Task: estimate the DFT (r2SCAN) result for tetragonal Sr2Rh4InGe3 (space group P-4m2, #115).
Answer: reflectivity (450 nm) 50 %, reflectivity (550 nm) 54 %, reflectivity (633 nm) 59 % and reflectivity (650 nm) 60 %

Q: What does DFT (r2SCAN) give for tetragonal SmCuP2 (space group I4/mmm, #139)?
A: The reflectivity (450 nm) is 40 %, the reflectivity (550 nm) is 43 %, the reflectivity (633 nm) is 49 % and the reflectivity (650 nm) is 49 %.

Q: What does DFT (r2SCAN) give for tetragonal CaRu2Ge2 (space group I4/mmm, #139)?
A: The reflectivity (450 nm) is 39 %, the reflectivity (550 nm) is 44 %, the reflectivity (633 nm) is 44 % and the reflectivity (650 nm) is 44 %.

Task: estimate the DFT (r2SCAN) result for orthorhombic La2Cu2Ge3 (space group Cmcm, #63).
Answer: reflectivity (450 nm) 50 %, reflectivity (550 nm) 51 %, reflectivity (633 nm) 52 % and reflectivity (650 nm) 52 %

Task: estimate the DFT (r2SCAN) result for Zn2GaAl5 (space group Cmcm).
Answer: reflectivity (450 nm) 84 %, reflectivity (550 nm) 79 %, reflectivity (633 nm) 75 % and reflectivity (650 nm) 76 %

Task: estimate the DFT (r2SCAN) result for orthorhombic Pd6Au5In (space group Cmmm, #65).
Answer: reflectivity (450 nm) 54 %, reflectivity (550 nm) 60 %, reflectivity (633 nm) 62 % and reflectivity (650 nm) 63 %

Task: estimate the DFT (r2SCAN) result for rhombohedral VRh4Zn3 (space group R-3m, #166).
Answer: reflectivity (450 nm) 65 %, reflectivity (550 nm) 62 %, reflectivity (633 nm) 64 % and reflectivity (650 nm) 64 %

Task: estimate the DFT (r2SCAN) result for cubic ScRh3B (space group Pm-3m, #221).
Answer: reflectivity (450 nm) 64 %, reflectivity (550 nm) 56 %, reflectivity (633 nm) 54 % and reflectivity (650 nm) 55 %

Task: estimate the DFT (r2SCAN) result for Ba2CuAl4Si3 (space group P-4m2).
Answer: reflectivity (450 nm) 55 %, reflectivity (550 nm) 52 %, reflectivity (633 nm) 53 % and reflectivity (650 nm) 53 %

Task: estimate the DFT (r2SCAN) result for tetragonal SrAg2Ga2 (space group I4/mmm, #139).
Answer: reflectivity at the dip wavelength 62 %

Q: What does r²SCAN+rVV10 give for La6ZnSe5 (space group C2/m)?
A: The reflectivity (450 nm) is 18 %, the reflectivity (550 nm) is 25 %, the reflectivity (633 nm) is 41 % and the reflectivity (650 nm) is 43 %.

Q: What does DFT (r2SCAN) give for La2Zn5Pb (space group Cmcm)?
A: The reflectivity (450 nm) is 55 %, the reflectivity (550 nm) is 55 %, the reflectivity (633 nm) is 55 % and the reflectivity (650 nm) is 55 %.